Simulation summary

Compound	Symmetry	Method	Remark	Result
Fe6CN	R-3	r2SCAN	-	crystallographic density Dx 7.34 g/cm3
melt-quenched amorphous 81SiO2–16.1Nb2O5–3La2O3 (mol%)	-	r2SCAN+rVV10	a learned potential made the glass	dens. 2.887 g/cm3; Young's modulus (Y) 49.768 GPa; ⟨CN_cation⟩ 4.354; bond length averaged over all bonds 1.772 Å; formation energy per atom (E_form) -2.950 eV atom⁻¹
rhombohedral Bi7AlGa6	R3m	r2SCAN	-	crystallographic density Dx 7.051 g/cm3; nearest-neighbor distance averaged over all atoms 2.751 Å; cell length a 4.499 Å; unit-cell parameter c 76.90 Å; avg. NN distance at the Bi site (4 neighbors) 2.752 Å
melt-quenched amorphous 78SiO2–16.5Na2O–5.5P2O5 (mol%)	-	r2SCAN+rVV10	a learned potential made the glass	dens. 2.337 g/cm3; Young's modulus (Y) 51.549 GPa; ⟨CN_cation⟩ 4.289; bond length averaged over all bonds 1.868 Å; formation energy per atom (E_form) -2.790 eV atom⁻¹
hexagonal AlInS3	P61	r2SCAN	-	crystallographic density Dx 3.32 g/cm3; formation energy ΔEcp relative to the most competing phases -11 meV per atom; E_coh 3.99 eV atom⁻¹
melt-quenched amorphous Si0.61Al0.39O0.775N0.687	-	r2SCAN+rVV10	a learned potential made the glass	dens. 2.879 g/cm3; Young's modulus (Y) 166.122 GPa; ⟨CN_cation⟩ 4.123; bond length averaged over all bonds 1.757 Å; formation energy per atom (E_form) -2.090 eV atom⁻¹
tetragonal Bi10Sr11	I4/mmm	r2SCAN+rVV10	-	crystallographic density Dx 6.72 g/cm3
triclinic SnBa4GeSeS7	P1	r2SCAN	-	crystallographic density Dx 4.188 g/cm3; nearest-neighbor distance averaged over all atoms 2.554 Å; cell length a 7.003 Å; lattice parameter b 7.009 Å; unit-cell parameter c 8.911 Å; avg. distance from Sn to its 4 NNs 2.380 Å